Simulation summary

lithium tetrachloroaurate(III) (space group C2/c, no. 15) by r²SCAN → mean Bader charge on lithium atoms 0.91 e, mean Bader charge on gold atoms 0.86 e, mean Bader charge on chlorine atoms -0.44 e